DFT results

WS2, doped with 10^19 cm⁻³ Ta, grown at 900 °C with anion share 0.5 | VASP (PBEsol with hybrid band edges) (remark: in holes, at the solubility limit) | log10 doping limit (cm⁻³): 19.92
(Be, B)-codoped GaAs (10^17.3 and 10^19.2 cm⁻³, respectively) grown at 900 °C with anion share 0.5 under a hydrogen partial pressure of 10^−1 bar and post-annealed at 725 °C | VASP (PBEsol) (remark: in holes, at the solubility limit) | log10 doping limit (cm⁻³): 20.77
germanium (dopant: gallium, concentration: 10^19.8 atoms/cm³, growth temperature: 600 °C) | VASP (PBEsol with hybrid band edges) (remark: in holes, at the solubility limit) | log10 doping limit (cm⁻³): 20.39
WSe2, doped with 10^18 cm⁻³ As, grown at 1100 °C with anion share 0.1 | VASP (PBEsol with hybrid band edges) (remark: in holes, at the solubility limit) | log10 doping limit (cm⁻³): 18.67
ZnTe with 10^17 phosphorus dopant atoms per cubic centimetre, synthesized at 700 °C with the anion share set to 0.4 | Our DFT code (r2SCAN) (remark: in holes, at the solubility limit) | log10 doping limit (cm⁻³): 19.84